DFT results

Crystal, Space group, Case, Theory, Result
diamond-cubic germanium, Fd-3m, Ga–Ga complex (Ga_Ge–Ga_Ge), HSE06, net magnetic moment of the defect with charge 0 0 Bohr magnetons
Au2Zn8Ga, C2/m, -, r2SCAN, first-neighbor distance r(Zn–Zn) 2.53 Å; Zn–Ga nearest-neighbor distance 2.57 Å; Au–Zn nearest-neighbor distance 2.64 Å
CuIn3As2Te2, P-4m2, -, r2SCAN+rVV10, shear modulus 24.7 GPa; elastic modulus (E) 64.6 GPa; ν 0.31; crystal density 5.82 g cm⁻³; bulk modulus −V(∂P/∂V) 55.8 GPa; universal anisotropic index 0.73
Ag2CuTaTe4, P-42m, -, vdW-DF2, reciprocal of the direction-averaged inverse hole effective mass 0.758 m_e; isotropic shear modulus μ (Hill approximation) 8.95 GPa; Young's modulus (Voigt–Reuss–Hill average) 22.90 GPa; elastic constant C11 30.82 GPa; elastic constant C12 9.16 GPa
PbGe2Br6, C2/m, -, r2SCAN+rVV10 shifted to the HSE06 gap, "n (λ = 589 nm, E at 40° to a) 2.40; refractive index at 589 nm at 50° to the c axis 2.50; refractive index along the b axis at 589 nm 2.51"
AlTi7N8, Fm-3m, -, r2SCAN, DOS at the Fermi level 0.42 per eV per atom
BaVAs2O8 (100), P2_1/c, "outermost layer O, subsurface O, O and BaAs, from the bulk band edges", r2SCAN+U, surface IP 7.0 eV
Cd3Be2SeTe4, I-4m2, -, PBEsol, reciprocal of the direction-averaged inverse hole effective mass 0.215 m_e; isotropic shear modulus μ (Hill approximation) 19.56 GPa; Young's modulus (Voigt–Reuss–Hill average) 51.89 GPa; elastic constant C11 78.49 GPa; elastic constant C12 27.26 GPa